| Compound | Symmetry | Functional | Average LO phonon energy [meV] |
|---|---|---|---|
| thallium vanadium sulfide | I4̄3m | r²SCAN+rVV10 and r²SCAN | 19 |
| WMo2Te2Se4 | P3m1 | r²SCAN+rVV10 and r²SCAN | 31 |
| Sr₂NbN₃ | Cmc2₁ | r2SCAN | 59 |
| CaHf₂TeO₈ | Cmmm | r2SCAN | 72 |
| KH7C3O3 | C2/m | r²SCAN+rVV10 and r²SCAN | 59 |